Tl2CdGeTe4 in I-42m, no. 121 was studied in r2SCAN with spin–orbit coupling (remark: The undoped crystal's own electrons and holes change the coefficient by 10 μV/K or more up to 10¹⁹ per cm³ at 600 K and up to 10¹⁹ at 900 K, and the second set's often at heavier doping and lower temperature too. Those values, of which some even have their sign reversed, hang on the gap, and on giving electrons and holes the same relaxation time. r2SCAN usually makes a gap too narrow. HSE06 gives these bands a gap of 0.59 eV), where its thermoelectric power of the undoped crystal at 300 K equals -255 μV K⁻¹, its thermoelectric power of the undoped crystal at 600 K equals -146 μV K⁻¹ and its thermoelectric power of the undoped crystal at 900 K equals -119 μV K⁻¹.
ZnIn2CrF6 in I4/mmm was studied in r2SCAN+U, where its crystallographic density D_x equals 5.20 g cm⁻³.
Lithium at an interstitial site in MgCN2 in P63/mmc, no. 194 was studied in r2SCAN with HSE06 band edges (remark: further charges may be stable), where its number of unpaired electrons in the +1 charge state equals 0.00 and its number of unpaired electrons in the 0 charge state equals 1.
KLiSnSe2 in C2/m, no. 12 was studied in r2SCAN+rVV10, where its m* of holes at 7° from the normal to (100) equals 0.86 m₀, its m_h* (7° from c) equals 1.5 m₀ and its m*_h,b equals 4.2 m₀.
TlPt2Se3 in P-3m1, no. 164 was studied in r2SCAN meta-GGA, where its isochoric specific heat capacity (298 K) equals 0.172 J/(g K).
Silicon incorporated on the oxygen sublattice in polar orthorhombic ZrO2 (site 4a at 0.13 0.43 0.36) was studied in r2SCAN with HSE06 band edges (remark: further charges may be stable), where its (-2/0) charge transition level above the VBM equals 4.45 eV and its (-2/0) charge transition level below the CBM equals 1.04 eV.
Within r2SCAN meta-GGA, Ti6CuGa in P4/mmm, no. 123 is found to have a compression modulus of 115 GPa.
The neutral magnesium vacancy in MgV2HfO6 in R3, no. 146 (40-atom cell, from the pure elements) was studied in r2SCAN meta-GGA, where its energy of formation equals 4.09 eV.
Within r2SCAN meta-GGA, Co2Ni3 in I4/mmm, no. 139 is found to have a crystallographic density D_x of 9.22 g cm⁻³, an energy above the convex hull of competing phases of 8 meV per atom, a cohesion energy of 4.69 eV/atom and a density of states at the Fermi energy of 0.73 per eV per atom. Experiment gives Co0.4Ni0.6 (alloy, Fm-3m) a density of 9 g/cm³ (film, electrodeposited).
Within r2SCAN meta-GGA, InCr5Se8 in C2/m is found to have a Pugh ratio (K/G) of 1.79, a longitudinal sound velocity v_L of 4.07 km s⁻¹, a transverse elastic wave velocity v_t of 2.30 km s⁻¹, a Debye sound velocity v_D of 2.56 km s⁻¹, a T_D of 274 K and a κ_L,min of 0.62 W/mK.
the In0.1875Ga0.8125As0.5625P0.4375/In0.125Al0.8125Ga0.0625P heterojunction, (001) orientation, at the in-plane lattice constant of GaAs was studied in HSE06 with spin–orbit coupling, where its CBO (In0.125Al0.8125Ga0.0625P − In0.1875Ga0.8125As0.5625P0.4375) equals -0.218 eV, its VBO (In0.1875Ga0.8125As0.5625P0.4375 − In0.125Al0.8125Ga0.0625P) equals 0.642 eV, its computed E_g(In0.1875Ga0.8125As0.5625P0.4375) equals 1.52 eV and its computed E_g(In0.125Al0.8125Ga0.0625P) equals 1.95 eV.
Within PET-OMAD-S (machine-learned potential), YSc2Hf3C3N3 in Cm, no. 8 is found to have a V/N of 12.3 A^3/atom.